Computed values

Q: What does r2SCAN give for Ba3Nb6Si4O26 (P-62m)?
A: The largest electrons' part of the Pockels coefficient is 0.37 pm/V.